Computed values

Formula, Space group, measured, Theory, Energy of formation [eV per atom]
BaAuIn2Ge, I4mm, -, r2SCAN meta-GGA, -0.60
BaPb2GeCl8, P2/m, -, r²SCAN+rVV10, -1.64
B1 praseodymium monoarsenide, -, formation enthalpy -1.59 eV/atom (NaCl structure), optB86b-vdW, -1.55
Sr4V2O4(Se2O5)(SeO3)4, Fdd2, -, r2SCAN meta-GGA, -1.92